DFT results

We ran r²SCANh on MgGa14N16Po (space group #139) (ISPIN = 1) and found that its cell volume per atom is 10 A^3/atom.
When LaIn2Ga (space group #123) is calculated with r2SCAN, the main component Vzz of the EFG tensor at La is 3.34 ×10²¹ V/m², the asymmetry parameter of the electric field gradient at La is 0.00, the magnitude of CQ(La) is 16.6 MHz, the highest nuclear quadrupole resonance frequency of lanthanum is 3.56 MHz, the main component Vzz of the EFG tensor at In is 10.8 ×10²¹ V/m² and the asymmetry parameter of the electric field gradient at In is 0.25.
When Ba2ZnF6 (space group P21/c) is calculated with r2SCAN, the calculated minimum vertical gap between the valence and conduction bands is 6.16 eV.
When YCu2 (space group #74) is calculated with r2SCAN, the root-mean-square Fermi velocity is 0.45 ×10⁶ m/s, the logarithmic moment ωln of the Eliashberg function is 10 meV, the λ-weighted rms phonon frequency √⟨ω²⟩ is 13 meV, the electron-phonon coupling constant λ times mean square phonon energy is 88 meV², the λ-weighted median phonon energy is 11 meV and the maximum phonon energy is 26 meV.
When FePd8Pt2 (space group #12) is calculated with r2SCAN, the average Bader volume of Fe is 10.6 Å3, the average Bader volume of Pd is 14.9 Å3 and the average Bader volume of Pt is 16.6 Å3.
When Mn2Pd6Cu (space group P42/mnm) is calculated with r2SCAN, the bulk elastic modulus is 161 GPa.
We ran r2SCAN on In2Ga17 (space group #166) and found that its optical reflectivity R at 450 nm is 88 %, its optical reflectivity R at 550 nm is 89 %, its optical reflectivity R at 633 nm is 89 % and its optical reflectivity R at 650 nm is 89 %.
We ran SOGGA11 on Sc4Pd4SnPb (space group #127) (remark: doubtful: it includes the strain energy of another functional's geometry) and found that its E_f is -0.9 eV per atom.
When La2Pd6GeB (space group #166) is calculated with r2SCAN, the main component Vzz of the EFG tensor at La is 0.37 ×10²¹ V/m², the asymmetry parameter of the electric field gradient at La is 0.00, the magnitude of CQ(La) is 1.87 MHz, the highest nuclear quadrupole resonance frequency of lanthanum is 0.400 MHz, the main component Vzz of the EFG tensor at Pd is 10.4 ×10²¹ V/m² and the asymmetry parameter of the electric field gradient at Pd is 0.52.
When AgNb3Se6 (space group #193) is calculated with r2SCAN, the Fermi-level density of states is 0.51 per eV per atom.
When MgNi6Si6 (space group #191) is calculated with r2SCAN, the magnitude of CQ(Ni) is 17.7 MHz and the highest nuclear quadrupole resonance frequency of nickel is 8.90 MHz.
We ran r2SCAN on CrCoGe (space group #194) and found that its N_3d(EF) of Cr in states/(eV·Cr atom) is 0.67, its N_3d(EF) of Co in states/(eV·Co atom) is 1.06, its N_4s(EF) of Ge in states/(eV·Ge atom) is 0.037 and its N_4p(EF) of Ge in states/(eV·Ge atom) is 0.26.
When A15 Nb3Au (111)/rhombohedral Bi2Te3 (0001) is calculated with r²SCAN+rVV10, the shortest interatomic distance across the interface is 2.86 Å.
When CaHfNi2 (space group #123) is calculated with r2SCAN, the N_3d(EF) of Ca in states/(eV·Ca atom) is 0.39, the N_5d(EF) of Hf in states/(eV·Hf atom) is 0.70 and the N_3d(EF) of Ni in states/(eV·Ni atom) is 0.38.
We ran r2SCAN on Ta2Cr3Si (space group #166) and found that its rigidity modulus is 145 GPa, its Young's modulus is 365 GPa, its Poisson coefficient is 0.26, its crystallographic density Dx is 11.1 g cm⁻³, its bulk modulus (K) is 255 GPa and its AU is 0.05.
We ran SevenNet-l3i5+D3(BJ) (machine-learned potential) on NbOFBr2 (space group C2) and found that its Voigt–Reuss–Hill shear modulus is 7.59 GPa, its modulus of elasticity (Hill average) is 19.74 GPa and its Poisson's ratio (Voigt–Reuss–Hill average) is 0.300.